DFT results

WMoTe4 in P-6m2; PBE+rVV10L; cell volume (6 atoms) 153.0 Å³; volume per atom 25.50 Å³